r²SCAN with the gap of HSE06, with independent particles gives Ga₂Mg₂Se₂S₃ (P3̄m1, trigonal) an extinction coefficient k of the film at 532 nm of 0.00 and a n_film(532 nm) of 2.52.